According to r²SCAN, Pd12PtBi3 in P4/mmm has an energy above the convex hull of 14 meV atom⁻¹, an E_coh of 4.04 eV/atom, a D(EF) of 0.36 per eV per atom, an unrenormalized Sommerfeld coefficient γ0 of 13.4 mJ/(mol K²), a theoretical density of 13.08 g/cm³ and a SOC-corrected formation energy of -0.142 eV/atom.

According to r²SCAN, La2CuAl3 in P6_3/mmc has an energy above the convex hull of 37 meV atom⁻¹, an E_coh of 4.19 eV/atom, a D(EF) of 0.51 per eV per atom, an unrenormalized Sommerfeld coefficient γ0 of 7.14 mJ/(mol K²) and a theoretical density of 5.48 g/cm³.

At the r²SCAN level, Pt3AgB in R-3m shows an energy above the convex hull of 18 meV atom⁻¹, an E_coh of 5.46 eV/atom, a D(EF) of 0.40 per eV per atom, an unrenormalized Sommerfeld coefficient γ0 of 4.70 mJ/(mol K²), a theoretical density of 16.11 g/cm³ and a SOC-corrected formation energy of -0.211 eV/atom.

According to r²SCAN, Zr2Re in P4_2/mnm has an energy above the convex hull of 105 meV atom⁻¹, an E_coh of 6.44 eV/atom, a D(EF) of 0.92 per eV per atom, an unrenormalized Sommerfeld coefficient γ0 of 6.48 mJ/(mol K²), a theoretical density of 10.4 g/cm³ and a SOC-corrected formation energy of -0.127 eV/atom.

At the r²SCAN level, Cu15Zn4Ge in P4/mmm shows an energy above the convex hull of 7 meV atom⁻¹, an E_coh of 3.46 eV/atom, a D(EF) of 0.29 per eV per atom, an unrenormalized Sommerfeld coefficient γ0 of 13.8 mJ/(mol K²) and a theoretical density of 8.91 g/cm³.

At the r²SCAN level, SrLaPt10 in Pmmm shows an energy above the convex hull of 0.0 meV atom⁻¹, an E_coh of 5.93 eV/atom, a D(EF) of 0.64 per eV per atom, an unrenormalized Sommerfeld coefficient γ0 of 18.2 mJ/(mol K²), a theoretical density of 16.13 g/cm³ and a SOC-corrected formation energy of -0.691 eV/atom.

According to r²SCAN, Y2MnIr4Si3 in P-4m2 has an energy above the convex hull of 0.0 meV atom⁻¹, an E_coh of 6.46 eV/atom, a D(EF) of 0.45 per eV per atom, an unrenormalized Sommerfeld coefficient γ0 of 10.5 mJ/(mol K²), a theoretical density of 10.75 g/cm³ and a SOC-corrected formation energy of -1.050 eV/atom.

According to r²SCAN, Ba2Mg6Ge3 in P-62m has an energy above the convex hull of 49 meV atom⁻¹, an E_coh of 2.76 eV/atom, a D(EF) of 0.37 per eV per atom, an unrenormalized Sommerfeld coefficient γ0 of 9.5 mJ/(mol K²) and a theoretical density of 3.66 g/cm³.

At the r²SCAN level, Cu3Zn3Ga in Cmmm shows an energy above the convex hull of 57 meV atom⁻¹, an E_coh of 2.77 eV/atom, a D(EF) of 0.24 per eV per atom, an unrenormalized Sommerfeld coefficient γ0 of 4.06 mJ/(mol K²) and a theoretical density of 8.00 g/cm³.

According to r²SCAN, ScCo4B in P6/mmm has an energy above the convex hull of 82 meV atom⁻¹, an E_coh of 5.07 eV/atom, a D(EF) of 0.93 per eV per atom, an unrenormalized Sommerfeld coefficient γ0 of 13.20 mJ/(mol K²) and a theoretical density of 6.95 g/cm³.

At the r2SCAN+rVV10 level, MgPtSe2 in Immm shows an energy above the convex hull of 168 meV atom⁻¹, an E_coh of 4.09 eV/atom, a D(EF) of 0.06 per eV per atom, an unrenormalized Sommerfeld coefficient γ0 of 0.52 mJ/(mol K²), a theoretical density of 6.94 g/cm³ and a SOC-corrected formation energy of -0.743 eV/atom.

According to r2SCAN+rVV10, Y5CoBi2 in Pnma has an energy above the convex hull of 0.0 meV atom⁻¹, an E_coh of 4.62 eV/atom, a D(EF) of 0.50 per eV per atom, an unrenormalized Sommerfeld coefficient γ0 of 9.44 mJ/(mol K²), a theoretical density of 7.00 g/cm³ and a SOC-corrected formation energy of -0.627 eV/atom.

According to r²SCAN, LaMn4B4 in P2/c has an energy above the convex hull of 83 meV atom⁻¹, an E_coh of 4.96 eV/atom, a D(EF) of 0.48 per eV per atom, an unrenormalized Sommerfeld coefficient γ0 of 10.26 mJ/(mol K²) and a theoretical density of 6.31 g/cm³.

At the r²SCAN level, YMg2Ag2Sn2 in R-3m shows an energy above the convex hull of 44 meV atom⁻¹, an E_coh of 3.19 eV/atom, a D(EF) of 0.27 per eV per atom, an unrenormalized Sommerfeld coefficient γ0 of 4.41 mJ/(mol K²), a theoretical density of 6.37 g/cm³ and a SOC-corrected formation energy of -0.361 eV/atom.

At the r2SCAN+rVV10 level, calcium monocarbide (CaC) in C2/m shows an energy above the convex hull of 130 meV atom⁻¹, an E_coh of 5.08 eV/atom, a D(EF) of 0.49 per eV per atom, an unrenormalized Sommerfeld coefficient γ0 of 2.30 mJ/(mol K²) and a theoretical density of 1.95 g/cm³.

At the r²SCAN level, Sc7Pt2S2 in Imm2 shows an energy above the convex hull of 33 meV atom⁻¹, an E_coh of 5.44 eV/atom, a D(EF) of 0.74 per eV per atom, an unrenormalized Sommerfeld coefficient γ0 of 19.1 mJ/(mol K²), a theoretical density of 5.89 g/cm³ and a SOC-corrected formation energy of -1.312 eV/atom.

At the r²SCAN level, Ba3AgSn in P2_1/m shows an energy above the convex hull of 55 meV atom⁻¹, an E_coh of 2.96 eV/atom, a D(EF) of 0.43 per eV per atom, an unrenormalized Sommerfeld coefficient γ0 of 5.00 mJ/(mol K²), a theoretical density of 5.19 g/cm³ and a SOC-corrected formation energy of -0.514 eV/atom.

At the r²SCAN level, Sr3TcN3 in R-3 shows an energy above the convex hull of 0.0 meV atom⁻¹, an E_coh of 4.57 eV/atom, a D(EF) of 0.15 per eV per atom, an unrenormalized Sommerfeld coefficient γ0 of 2.45 mJ/(mol K²) and a theoretical density of 5.02 g/cm³.

At the r²SCAN level, Ba2Sr6IrPt in Fm-3m shows an energy above the convex hull of 71 meV atom⁻¹, an E_coh of 3.03 eV/atom, a D(EF) of 0.84 per eV per atom, an unrenormalized Sommerfeld coefficient γ0 of 19.8 mJ/(mol K²), a theoretical density of 4.44 g/cm³ and a SOC-corrected formation energy of -0.239 eV/atom.

According to r²SCAN, LaNiIn5 in P4/mmm has an energy above the convex hull of 4 meV atom⁻¹, an E_coh of 3.36 eV/atom, a D(EF) of 0.48 per eV per atom, an unrenormalized Sommerfeld coefficient γ0 of 7.91 mJ/(mol K²) and a theoretical density of 7.72 g/cm³.

According to r²SCAN, Sr2Rh2Al in Immm has an energy above the convex hull of 59 meV atom⁻¹, an E_coh of 4.14 eV/atom, a D(EF) of 0.47 per eV per atom, an unrenormalized Sommerfeld coefficient γ0 of 5.55 mJ/(mol K²) and a theoretical density of 5.87 g/cm³.

At the r²SCAN level, TaPt14Cu in P4/mmm shows an energy above the convex hull of 41 meV atom⁻¹, an E_coh of 5.96 eV/atom, a D(EF) of 1.13 per eV per atom, an unrenormalized Sommerfeld coefficient γ0 of 42.6 mJ/(mol K²), a theoretical density of 20.35 g/cm³ and a SOC-corrected formation energy of -0.238 eV/atom.

According to r²SCAN, Ca9Ge3N2 in P-3m1 has an energy above the convex hull of 1 meV atom⁻¹, an E_coh of 3.67 eV/atom, a D(EF) of 0.45 per eV per atom, an unrenormalized Sommerfeld coefficient γ0 of 14.8 mJ/(mol K²) and a theoretical density of 3.02 g/cm³.

According to r²SCAN, La8Ag2In in C2/m has an energy above the convex hull of 33 meV atom⁻¹, an E_coh of 3.81 eV/atom, a D(EF) of 1.10 per eV per atom, an unrenormalized Sommerfeld coefficient γ0 of 28.5 mJ/(mol K²) and a theoretical density of 6.65 g/cm³.

According to r²SCAN, Mg3ZnGa2 in Cmmm has an energy above the convex hull of 63 meV atom⁻¹, an E_coh of 2.15 eV/atom, a D(EF) of 0.32 per eV per atom, an unrenormalized Sommerfeld coefficient γ0 of 4.44 mJ/(mol K²) and a theoretical density of 4.26 g/cm³.

According to r²SCAN, Co3Cu2Al8 in Cmmm has an energy above the convex hull of 72 meV atom⁻¹, an E_coh of 4.22 eV/atom, a D(EF) of 0.32 per eV per atom, an unrenormalized Sommerfeld coefficient γ0 of 9.9 mJ/(mol K²) and a theoretical density of 4.71 g/cm³.

According to r²SCAN, K4TlNp3O12 in Im-3m has an energy above the convex hull of 23 meV atom⁻¹, an E_coh of 5.23 eV/atom, a D(EF) of 0.03 per eV per atom, an unrenormalized Sommerfeld coefficient γ0 of 1.2 mJ/(mol K²), a theoretical density of 6.60 g/cm³ and a SOC-corrected formation energy of -2.627 eV/atom.

At the r²SCAN level, ScTiRu2 in P4/mmm shows an energy above the convex hull of 28 meV atom⁻¹, an E_coh of 6.02 eV/atom, a D(EF) of 0.44 per eV per atom, an unrenormalized Sommerfeld coefficient γ0 of 4.12 mJ/(mol K²) and a theoretical density of 8.03 g/cm³.

According to r²SCAN, Mg2Pt3Zn in Cmmm has an energy above the convex hull of 2 meV atom⁻¹, an E_coh of 4.48 eV/atom, a D(EF) of 0.21 per eV per atom, an unrenormalized Sommerfeld coefficient γ0 of 2.94 mJ/(mol K²), a theoretical density of 12.92 g/cm³ and a SOC-corrected formation energy of -0.786 eV/atom.

According to r²SCAN, LaMn9Si4 in I4/mcm has an energy above the convex hull of 39 meV atom⁻¹, an E_coh of 4.04 eV/atom, a D(EF) of 0.66 per eV per atom, an unrenormalized Sommerfeld coefficient γ0 of 22.0 mJ/(mol K²) and a theoretical density of 6.11 g/cm³.

According to r²SCAN, ZrTa2Ru2 in Cmcm has an energy above the convex hull of 92 meV atom⁻¹, an E_coh of 7.25 eV/atom, a D(EF) of 0.59 per eV per atom, an unrenormalized Sommerfeld coefficient γ0 of 7.00 mJ/(mol K²), a theoretical density of 12.94 g/cm³ and a SOC-corrected formation energy of -0.414 eV/atom.

According to r2SCAN+U+rVV10, BaCu2MnBr8 in C2/m has an energy above the convex hull of 103 meV atom⁻¹, a D(EF) of 0.15 per eV per atom, an unrenormalized Sommerfeld coefficient γ0 of 4.2 mJ/(mol K²) and a theoretical density of 4.45 g/cm³.